crystal; symmetry; system; theory; result
ordered Rb0.5K0.5Br0.5I0.5; P4/mmm, no. 123; +1.6% biaxial strain in the (110) plane, other dimensions held; PBEsol; "total energy per atom referenced to zero strain 2.015 meV per atom; mean in-plane stress σ∥ (positive = tensile) 0.482 GPa"
ordered Sn0.5Ge0.5Se2; C2, no. 5; -3% uniaxial strain along [100]; vdW-DF2; "total energy per atom referenced to zero strain 1.577 meV per atom; σ (uniaxial, tension positive) -0.543 GPa"
TiPbF6; Fm-3m, no. 225; -1.5% uniaxial strain along [001]; MACE-MPA-0+D3(BJ) (machine-learned potential); "total energy per atom referenced to zero strain 1.954 meV per atom; σ (uniaxial, tension positive) -2.089 GPa"
c-boron nitride; -; +1.5% shear strain between [110] and [001]; PET-OMat-S+D3(BJ) (machine-learned potential); "total energy per atom referenced to zero strain 1.571 meV per atom; shear component of the stress tensor 6.104 GPa"
Ag2HgGeS3Te; Cm; +1.5% biaxial strain in the (001) plane; r²SCAN; "total energy per atom referenced to zero strain 1.547 meV per atom; mean in-plane stress σ∥ (positive = tensile) 0.650 GPa"
AlInZnS4; I-4, no. 82; -1.5% biaxial strain in the (100) plane; PBEsol; "total energy per atom referenced to zero strain 1.993 meV per atom; mean in-plane stress σ∥ (positive = tensile) -0.990 GPa"
magnesium telluride; R-3m, no. 166; -0.5% biaxial strain in the (0001) plane; rev-vdW-DF2; "total energy per atom referenced to zero strain 0.382 meV per atom; mean in-plane stress σ∥ (positive = tensile) -0.375 GPa"
Al2GaSc3N6; Cm, no. 8; +1.6% uniaxial strain along [001], other dimensions held; PET-MAD-S 1.6+D3(BJ) (machine-learned potential); "total energy per atom referenced to zero strain 3.005 meV per atom; σ (uniaxial, tension positive) 5.008 GPa"
HfRb2IBr5; I4mm, no. 107; +0.75% shear strain between [110] and [001]; r²SCAN; "total energy per atom referenced to zero strain 0.052 meV per atom; shear component of the stress tensor 0.062 GPa"
AgTi2; I4/mmm, no. 139; -1.5% uniaxial strain along [001]; MACE-MPA-0 (machine-learned potential); "total energy per atom referenced to zero strain 0.998 meV per atom; σ (uniaxial, tension positive) -1.223 GPa"
ScCsH2P2O8; P21/c, no. 14; +1.5% uniaxial strain along [100]; PBEsol; "total energy per atom referenced to zero strain 0.745 meV per atom; σ (uniaxial, tension positive) 1.272 GPa"